Mn₄GeSe₈ (#216), absolute temperature 300 K
functional: r²SCAN
frequency below which phonons contribute 50% of κL: 28 cm^-1
frequency below which phonons contribute 90% of κL: 94 cm^-1

SrZrB₂O₆ (#148), absolute temperature 600 K
functional: r²SCAN
frequency below which phonons contribute 50% of κL: 66 cm^-1
frequency below which phonons contribute 90% of κL: 220 cm^-1

La₂NI₃ (#12), absolute temperature 600 K
functional: r²SCAN+rVV10
frequency below which phonons contribute 50% of κL: 34 cm^-1
frequency below which phonons contribute 90% of κL: 117 cm^-1

Mg2GeO4 (Fd-3m), at 600 K
functional: r²SCAN
frequency below which phonons contribute 50% of κL: 107 cm^-1
frequency below which phonons contribute 90% of κL: 300 cm^-1

monoclinic GeAs (C2/m), at 300 K
functional: r²SCAN+rVV10
frequency below which phonons contribute 50% of κL: 50 cm^-1
frequency below which phonons contribute 90% of κL: 107 cm^-1

AgAlGe2O6 (C2/c), at 300 K
functional: r²SCAN
frequency below which phonons contribute 50% of κL: 85 cm^-1
frequency below which phonons contribute 90% of κL: 297 cm^-1

Sr7Sn(BO3)6 (R-3), at 300 K
functional: r²SCAN
frequency below which phonons contribute 50% of κL: 43 cm^-1
frequency below which phonons contribute 90% of κL: 174 cm^-1

Ca₅Se₄S (#71), absolute temperature 300 K
functional: r²SCAN+rVV10
frequency below which phonons contribute 50% of κL: 64 cm^-1
frequency below which phonons contribute 90% of κL: 128 cm^-1

AgRu₂P₄O₁₄ (#2), absolute temperature 300 K
functional: r²SCAN
frequency below which phonons contribute 90% of κL: 291 cm^-1